Simulation summary

At the PBEsol level, Zr5Ga2C3 (01-12) (R-3m, #166) shows a surface energy of 1.90 J/m2.
At the r2SCAN+rVV10 level, BaLaCu2Sb2 (P-3m1) shows a field gradient Vzz (Sb) of -6.94 ×10²¹ V/m², a field gradient's asymmetry (Sb) of 0.00, a quadrupole coupling size (Sb) of 91.2 MHz and a highest NQR line (Sb) of 27.3 MHz.
At the r2SCAN+rVV10 level, Ba4PtCu (P2/m) shows a density of 4.99 g/cm³.
According to r2SCAN with HSE06 band edges, a chlorine-on-oxygen antisite (Cl(O)) in DyMoO4Cl (C2/m, #12) (site 8j at 0.2 0.31 0.15) has a zero phonon line (hole capture at charge 0) of 2.41 eV, a relaxation energy (hole capture at charge 0) of 0.96 eV, a mean phonon energy (hole capture at charge 0) of 69 meV, a lower bound on the Huang Rhys factor (hole capture at charge 0) of 13.9, a classical barrier to nonradiative capture (hole capture at charge 0) of 0.54 eV and an emission peak if radiative (hole capture at charge 0) of 1.45 eV.
According to HSE06, tetragonal BaSnF4 (001) (Sn termination above 2 F, from the bulk band edges) has a surface electron affinity of 1.87 eV.
According to r2SCAN+rVV10, LiPaUSe4 (Imma, #74) has an energy above hull of 66 meV/atom, a cohesive energy of 5.14 eV/atom, a density of 6.36 g/cm³ and a formation energy with spin-orbit coupling of -1.502 eV/atom.
At the DD-RSH-CAM with spin-orbit coupling level, NaLaTi2O6 (R3) shows a calculated excess of the least direct gap over the band gap by DD-RSH-CAM of 0.10 eV.
According to r²SCAN, ZrVB3 (Cmcm) has a permittivity at 633 nm (ε1) of 2.3 and a permittivity at 633 nm (ε2) of 21.
At the r²SCAN level, Cu13Ge3MoS16 (P-43n, #218) shows an interband ε2 (3 eV) of 5.4 and an interband ε2 (5 eV) of 6.9.
According to r2SCAN+rVV10, Ge29As22Sb19Te30 glass (remark: a learned potential made the glass) has a harmonic heat capacity (500 K) of 0.249 J/(g K) and a harmonic heat capacity (600 K) of 0.250 J/(g K).
At the r²SCAN level, AlTaO4 (Pbcn) shows a bulk modulus of 262 GPa.
At the r²SCAN level, Ta3O4N (C2/m, #12) shows a density of 10.57 g/cm³, an energy above competing phases of 346 meV/atom, a cohesive energy of 7.18 eV/atom and a states at Fermi level of 0.18 per eV per atom.
At the r²SCAN level, ScMnNiGe2 (I-4m2) shows a plasma frequency of 2.05 eV, a rms Fermi velocity of 2.61 ×10⁵ m/s, a resistivity times mean free path of 32.9 ×10⁻¹⁶ Ω m², a lowest plasma frequency of 1.90 eV, a highest plasma frequency of 2.31 eV and a resistivity times mean free path along best axis of 26.7 ×10⁻¹⁶ Ω m².
According to r²SCAN, Nb15MoO41 (C2, #5) has a volume of 14.0 Å³/atom.
At the r²SCAN level, ZrAl3-type Pd3In shows a formation energy of -0.50 eV/atom.
At the r2SCAN with HSE06 band edges level, a chlorine atom occupying an oxygen lattice site (Cl(O)) in K4SnO4 (P-1, #2) (site 2i at 0.13 0.66 0.58) shows an emission width at 300 K (hole capture at charge 0) of 0.75 eV.
At the PBEsol level, MnFe3PdNi (Pm, #6) (remark: doubtful) shows a formation energy of 0.05 eV/atom.
According to r²SCAN, ScPtGaGe (C2/m, #12) has a states at Fermi level with spin-orbit coupling of 0.41 per eV per atom.
At the r²SCAN level, Sr2RuNbO6 (I4/m, #87) shows a quadrupole coupling size (Ru) of 56.0 MHz, a highest NQR line (Ru) of 16.8 MHz, a field gradient Vzz (Nb) of 0.04 ×10²¹ V/m², a field gradient's asymmetry (Nb) of 0.00, a quadrupole coupling size (Nb) of 0.312 MHz and a highest NQR line (Nb) of 0.052 MHz.
According to r²SCAN, Co7In (Fm-3m) has a lowest optical phonon at the zone centre (negative if imaginary) of 94.75 cm⁻¹.
At the r2SCAN+rVV10 level, Co (111) (Fm-3m) on a WSi2 (101) (I4/mmm) substrate shows a work of separation of 4.13 J/m², a shortest distance across of 2.20 Å and a contact potential of 0.14 eV.
At the r2SCAN with spin–orbit coupling level, holes in LiMgAsO4 (Pnma) shows a Seebeck coefficient at 600 K (doping 1e+18 per cm³) of 750 μV/K, a Seebeck coefficient at 600 K (doping 1e+19 per cm³) of 552 μV/K, a Seebeck coefficient at 600 K (doping 1e+20 per cm³) of 355 μV/K and a Seebeck coefficient at 600 K (doping 1e+21 per cm³) of 171 μV/K.
At the r²SCAN level, CoHC5O4 (C2/m) shows a site moments (Co) of 2.55 μB.
According to TASK, Mn4AuAl5 (P4/mmm, #123) has a magnetic moment of 1.25 μB/atom.